Ca2MgWO6 [P21/c], Li on Mg's site
functional: r2SCAN with HSE06 band edges
transition level below conduction band (+3/0): 3.73 eV
transition level above valence band (0/-1): 1.16 eV
transition level below conduction band (0/-1): 3.69 eV

rutile tin dioxide, silicon incorporated on the oxygen sublattice
functional: hybrid DFT (HSE06)
remark: further charges may be stable
transition level below conduction band (+2/+1): 0.10 eV
transition level below conduction band (+1/0): 0.03 eV